Calculated properties

[HSE06+D3] SiF4 [C2/c] (remark: doubtful: two programs disagree under rev-vdW-DF2): volume of the conventional unit cell = 302.6 Å³, number of atoms in the cell = 20